A substitutionally disordered alloy of Zr0.75Cr0.25B2 [P6/mmm, no. 191] was studied in r2SCAN, where its mean nearest neighbour distances (Cr–B) equals 2.48 Å and its mean nearest neighbour distances (Zr–B) equals 2.52 Å.